CaLa6Mg5 (space group Cmmm, #65) | r2SCAN | CIELAB lightness L*: 82 | CIELAB a*: 4 | b* value: 3 | metric chroma C*_ab: 6
TaCoB2 (space group Pnma, #62) | r2SCAN | 5d-projected electron count per Ta site in the occupied bands: 3.9 | occupied Ta 5d band center relative to the Fermi level: -3.90 eV | 3d-projected electron count per Co site in the occupied bands: 7.8 | occupied Co 3d band center relative to the Fermi level: -2.39 eV | 2p-projected electron count per B site in the occupied bands: 2.6 | occupied B 2p band center relative to the Fermi level: -5.15 eV